DFT results

r2SCAN+rVV10 predicts that Ge0.42Se0.35Sb0.23 glass (remark: a learned potential made the glass) has a vibrational entropy (300 K) of 4.88 k_B per atom and a zero-point energy of 25.8 meV per atom. PET-OMAD-S (machine-learned potential) gives tetragonal RuIrGa2 [No. 123] a coefficient of linear expansion at room temperature averaged over the three principal axes of 10.64 ppm/K, a mean Gruneisen parameter ⟨γ⟩ (300 K) of 2.367, a heat capacity at room temperature under constant pressure of 96.52 J/(mol K) and an entropy at 298.15 K of 133.24 J/(mol K). r2SCAN predicts that tetragonal SrRu2GeAs [No. 107] has an E above hull of 0.0 meV per atom, a cohesive energy of 4.90 eV per atom, an electronic density of states at the Fermi level N(E_F) of 0.46 per eV per atom, a γ_bare of 5.50 mJ/(mol K²) and a theoretical density of 7.56 g/cm^3. r2SCAN gives BaCu2F8 [C2] a Cv (T = 50 K) of 65 J/(mol K), a Cv (T = 100 K) of 128 J/(mol K), a Cv (T = 200 K) of 196 J/(mol K), a Cv (T = 298 K) of 229 J/(mol K), a Cv (T = 600 K) of 261 J/(mol K) and a Cv (T = 1000 K) of 270 J/(mol K). r2SCAN predicts that Ta2VPt [P42/mmc] has an E above hull of 19 meV per atom, a cohesive energy of 7.02 eV per atom, an electronic density of states at the Fermi level N(E_F) of 0.72 per eV per atom, a γ_bare of 6.76 mJ/(mol K²), a theoretical density of 15.42 g/cm^3 and a ΔH_f (incl. SOC) of -0.465 eV per atom. r2SCAN+rVV10 predicts that triclinic AuSb2H4F16 [No. 2] has a vibrational entropy at 50 K of 76 J/(mol K), a vibrational entropy at 100 K of 191 J/(mol K), a vibrational entropy at 200 K of 386 J/(mol K), a vibrational entropy at 298 K of 538 J/(mol K), a vibrational entropy at 600 K of 860 J/(mol K) and a vibrational entropy at 1000 K of 1122 J/(mol K). r2SCAN gives tetragonal Y2ZrGaN [No. 123] an E above hull of 109 meV per atom, a cohesive energy of 5.35 eV per atom, an electronic density of states at the Fermi level N(E_F) of 0.38 per eV per atom, a γ_bare of 4.55 mJ/(mol K²) and a theoretical density of 5.87 g/cm^3. PBEsol+DMFT gives hexagonal NbMo2Se4Te2 [No. 187] (+1.6% [11-20] uniaxial strain, lateral dimensions fixed) a γ_el of 18.378 mJ/(mol K²). r2SCAN predicts that rhombohedral Cs2YMg3F12 [No. 166] has an E above hull of 51 meV per atom, a cohesive energy of 4.72 eV per atom, an electronic density of states at the Fermi level N(E_F) of 0.51 per eV per atom, a γ_bare of 21.4 mJ/(mol K²) and a theoretical density of 3.65 g/cm^3. r2SCAN+U+rVV10, quasi-harmonic to first order, at constant pressure, with the electrons' part, if any predicts that Gd2Mo3O12 [C2/c] has a heat capacity at constant pressure at room temperature (r2SCAN+U) of 316 J/(mol K). PBEsol+DMFT gives monoclinic VWO5 [No. 15] a γ_el of 13.300 mJ/(mol K²). r2SCAN predicts that cubic Sr4Mg6F19 [No. 197] has a vibrational entropy at 50 K of 58 J/(mol K), a vibrational entropy at 100 K of 206 J/(mol K), a vibrational entropy at 200 K of 499 J/(mol K), a vibrational entropy at 298 K of 731 J/(mol K), a vibrational entropy at 600 K of 1195 J/(mol K) and a vibrational entropy at 1000 K of 1554 J/(mol K). r2SCAN gives monoclinic Ag2AuGa8 [No. 12] an E above hull of 105 meV per atom, a cohesive energy of 2.86 eV per atom, an electronic density of states at the Fermi level N(E_F) of 0.29 per eV per atom, a γ_bare of 7.6 mJ/(mol K²), a theoretical density of 7.90 g/cm^3 and a ΔH_f (incl. SOC) of 0.036 eV per atom. PBEsol+DMFT predicts that tetragonal Ru2PO5 [No. 141] (cell parameters taken from Fe2PO5) has a γ_el of 3.000 mJ/(mol K²). r2SCAN gives tetragonal CuIn4 [No. 123] a cohesive energy of 2.72 eV per atom, an electronic density of states at the Fermi level N(E_F) of 0.38 per eV per atom, a γ_bare of 4.50 mJ/(mol K²) and a theoretical density of 7.28 g/cm^3. PBEsol+DMFT predicts that tetragonal Nb2Co [No. 140] has a γ_el of 6.510 mJ/(mol K²). r2SCAN predicts that orthorhombic Ca3Mg9Rh2 [No. 71] has an E above hull of 114 meV per atom, a cohesive energy of 2.47 eV per atom, an electronic density of states at the Fermi level N(E_F) of 0.53 per eV per atom, a γ_bare of 17.4 mJ/(mol K²) and a theoretical density of 2.74 g/cm^3. r2SCAN predicts that tetragonal BaSr8 [No. 139] has an E above hull of 12 meV per atom, a cohesive energy of 1.82 eV per atom, an electronic density of states at the Fermi level N(E_F) of 0.78 per eV per atom, a γ_bare of 16.56 mJ/(mol K²) and a theoretical density of 2.65 g/cm^3. r2SCAN gives monoclinic Zr2V3Si4 [No. 14] an E above hull of 0.0 meV per atom, a cohesive energy of 5.73 eV per atom, an electronic density of states at the Fermi level N(E_F) of 0.47 per eV per atom, a γ_bare of 9.99 mJ/(mol K²) and a theoretical density of 5.55 g/cm^3. PBEsol+DMFT gives Ta3Ni2 [I4/mmm] a γ_el of 8.910 mJ/(mol K²). r2SCAN predicts that rhombohedral TlMnSe2 [No. 166] has an E above hull of 11 meV per atom, a cohesive energy of 3.26 eV per atom, an electronic density of states at the Fermi level N(E_F) of 0.32 per eV per atom, a γ_bare of 3.00 mJ/(mol K²), a theoretical density of 7.25 g/cm^3 and a ΔH_f (incl. SOC) of -0.641 eV per atom. r2SCAN predicts that tetragonal Hf3Ge [No. 82] has an E above hull of 23 meV per atom, a cohesive energy of 6.26 eV per atom, an electronic density of states at the Fermi level N(E_F) of 0.78 per eV per atom, a γ_bare of 7.40 mJ/(mol K²), a theoretical density of 12.42 g/cm^3 and a ΔH_f (incl. SOC) of -0.517 eV per atom. r2SCAN+rVV10 gives Si0.65La0.35O1.82 glass (remark: a learned potential made the glass) a vibrational entropy (300 K) of 2.14 k_B per atom and a zero-point energy of 87.5 meV per atom. r2SCAN gives orthorhombic Hf3Zr2In [No. 65] an E above hull of 59 meV per atom, a cohesive energy of 5.59 eV per atom, an electronic density of states at the Fermi level N(E_F) of 1.05 per eV per atom, a γ_bare of 14.94 mJ/(mol K²), a theoretical density of 10.34 g/cm^3 and a ΔH_f (incl. SOC) of -0.117 eV per atom.